DFT results

According to r2SCAN+rVV10, I4/mmm Ca₄As₂O(001) on P4₂/m PdS(001) has a work of separation of 1.56 J m⁻², a shortest distance across the interface of 2.37 Å and an interfacial dipole of -1.35 eV.
According to r2SCAN+rVV10, Fm3̄m TaC(100) on Pmn2₁ Cu₃PSe₄(010) (remark: this method failed a lab check: work of separation) has a work of separation of 1.12 J m⁻².
At the r2SCAN+rVV10 level, Pnma NiSi(011) on R3̄m As(0001) shows a work of separation of 1.05 J m⁻², a shortest distance across the interface of 2.28 Å and a work function difference (NiSi minus As) of 0.34 eV.
According to r2SCAN+rVV10, P63/mmc ZrNi3(0001) on R-3m Pt3Te4(0001) has a work of separation of 1.98 J m⁻², a shortest distance across the interface of 2.43 Å and a work function difference (ZrNi₃ minus Pt₃Te₄) of -0.07 eV.
At the r2SCAN+rVV10 level, Fm3̄m Na₂O(110) on P4₂/mnm SnO₂(100), lattice match 3 shows a work of separation of 1.37 J m⁻², a shortest distance across the interface of 1.96 Å and an interfacial dipole of -2.74 eV.
According to r2SCAN+rVV10, P63/mmc LiO(10-10) on P-4m2 AlInP2(100) [zincblende (110)] has a work of separation of 0.316 J m⁻², a shortest distance across the interface of 2.26 Å and an interfacial dipole of -1.29 eV.
According to r2SCAN+rVV10, I4̄2d AgAlSe₂(103) on I4̄2d AgInSe₂(103) has a work of separation of 1.31 J m⁻², a shortest distance across the interface of 2.39 Å and an interfacial dipole of 0.507 eV.
At the r2SCAN+rVV10 level, Fm3̄m CoSi₂(111) on Im3̄m Mo(111) shows a work of separation of 3.94 J m⁻², a shortest distance across the interface of 2.32 Å and a work function difference (CoSi₂ minus Mo) of 1.15 eV.
At the r2SCAN+rVV10 level, I4₁md NbAs(103) on Pnnm Zr₂Se(100) shows a work of separation of 2.17 J m⁻², a shortest distance across the interface of 2.46 Å and a work function difference (NbAs minus Zr₂Se) of 1.02 eV.
According to r2SCAN+rVV10, a film of Zn(0001) on CoSi(001) has a work of separation of 1.99 J m⁻², a work of adhesion (capped at twice the metal surface energy) of 1.15 J m⁻², a Young's contact angle of 0 degrees and an interface spacing of 1.98 Å.
At the r2SCAN+rVV10 level, P4/mmm TiAl(101) on P-6m2 MoP(10-11) shows a work of separation of 4.02 J m⁻², a shortest distance across the interface of 2.46 Å and a work function difference (TiAl minus MoP) of 0.06 eV.
At the r2SCAN+rVV10 level, P6₃/mmc Ti₃Al(101̄0) on I4/mmm SrGa₄(101) shows a work of separation of 3.13 J m⁻², a shortest distance across the interface of 2.51 Å and a work function difference (Ti₃Al minus SrGa₄) of -0.955 eV.
According to r2SCAN+rVV10, Pmmn Cu₃Al(001) on R3̄ ZnGeO₃(0001) (remark: this method failed a lab check: work of separation) has a work of separation of 1.71 J m⁻².
According to r2SCAN+rVV10, Cmcm MgTi₂O₅(110) on Pca2₁ ZrO₂(100) has a work of separation of 1.50 J m⁻², a shortest distance across the interface of 1.90 Å and an interfacial dipole of -0.913 eV.
According to r2SCAN+rVV10, P21/m TiS3(001) on P63/mmc InSe(0001) has a work of separation of 0.29 J m⁻², a shortest distance across the interface of 3.62 Å and an interfacial dipole of -0.03 eV.
At the r2SCAN+rVV10 level, Pnma NiSi(001) on Fm3̄m YN(100) (remark: this method failed a lab check: work of separation) shows a work of separation of 2.09 J m⁻².
According to r2SCAN+rVV10, Fm3̄m LiF(100) on P2₁3 ZrOS(100), lattice match 2 has a work of separation of 1.09 J m⁻², a shortest distance across the interface of 1.93 Å and an interfacial dipole of -0.940 eV.
At the r2SCAN+rVV10 level, P6₃mc ZnO(101̄0) on P6₃mc BeO(0001)A shows a work of separation of 1.52 J m⁻², a shortest distance across the interface of 1.63 Å and an interfacial dipole of 0.739 eV.
At the r2SCAN+rVV10 level, C2/c Ta₂O₅(100) on Cmce BaSiN₂(010) shows a work of separation of 0.64 J m⁻², a shortest distance across the interface of 2.97 Å and an interfacial dipole of 2.26 eV.
At the r2SCAN+rVV10 level, P3̄m1 BaMg₂As₂(0001) on P3̄m1 SrMg₂As₂(0001), lattice match 3 shows a work of separation of 1.64 J m⁻², a shortest distance across the interface of 2.70 Å and an interfacial dipole of -0.0885 eV.
According to r2SCAN+rVV10, Nb(110) on SrO(001) (rock salt structure) (remark: this method failed a lab check: a work of adhesion's change between two substrates) has a work of separation of 1.13 J m⁻², a work of adhesion (capped at twice the metal surface energy) of 1.13 J m⁻² and a Young's contact angle of 123 degrees.
According to r2SCAN+rVV10, Pbcn V₂C(010) on P6₃mc ZnO(101̄0) (remark: this method failed a lab check: work of separation) has a work of separation of 3.03 J m⁻².
At the r2SCAN+rVV10 level, P6₃mc AlN(0001)A on R3̄m NiBr₂(0001) shows a work of separation of 0.446 J m⁻², a shortest distance across the interface of 2.70 Å and an interfacial dipole of -0.863 eV.
At the r2SCAN+rVV10 level, P6₃/mmc BN(0001) on F4̄3m GaN(110) shows a work of separation of 0.569 J m⁻², a shortest distance across the interface of 1.62 Å and an interfacial dipole of -0.155 eV.